Computed values

crystal  symmetry  functional  Néel temperature [K]  mean-field estimate of the ordering temperature [K]  Weiss temperature [K]  spin-wave bandwidth [meV]  highest magnon speed [km/s]  slowest magnon speed [km/s]
CaCuGaLaO₅  No. 8  r²SCAN  252  455  -244  487  170  17
FeGeLa₂O₆  No. 2  r2SCAN+U  27  37  -50  5.8  3.4  1.9